Computed values

According to PET-OMat-S (machine-learned potential), Mn2CoIn in F-43m has a volume of the conventional unit cell (Z = 4) of 231.8 Å³.
According to EAM (force field), Zr₄Co in Ibam, orthorhombic has a unit-cell volume (Z = 4) of 406.8 Å³.
According to r2SCAN+rVV10, La2O2Te in I4/mmm has a unit cell volume of 221.2 Å³ and a number of formula units Z of 2.
At the PBEsol level, NbWRuC₃ in Cm, monoclinic shows a cell volume of 123.9 Å³, a number of formula units Z of 2 and a volume per atom of 10.32 Å³.
At the SCAN level, W₃Ge in Pm3̄n, cubic shows a unit cell volume of 120.3 Å³ and a number of atoms in the cell of 8.
According to r2SCAN+U, Mn₅O₈ in C2/m, monoclinic has a volume of the conventional unit cell (Z = 2) of 310.2 Å³ and a volume per atom of 11.93 Å³.
At the CHGNet 0.3.0 (machine-learned potential) level, ilmenite-type MnNiO₃ shows a volume of the unit cell (hexagonal axes, 30 atoms) of 298.5 Å³ and a volume per atom of 9.951 Å³.
According to r2SCAN, BVO₄ in I4̄, tetragonal (remark: doubtful) has a conventional cell volume (Z = 2) of 169.4 Å³ and a volume per atom of 14.12 Å³.